DFT results

formula	space group	functional	calculated band-gap energy [eV]
TaPd	P4/nmm, #129	r²SCAN	0.00